SiBr4 in I-43m (at 0.5 GPa) was studied in r2SCAN meta-GGA, where its hole eff. mass (directional harmonic avg.) equals 1.582 mₑ.
hexagonal La2O3 in P-3m1 was studied in TPSS (remark: doubtful), where its hole eff. mass (directional harmonic avg.) equals 1.963 mₑ.